First-principles data

| crystal | space group | functional | cell volume (48 atoms) [Å³] | volume per atom [Å³] |
|---|---|---|---|---|
| monoclinic C6H3Cl3 | C2/c | HSE06+D3 | 731.4 | 15.24 |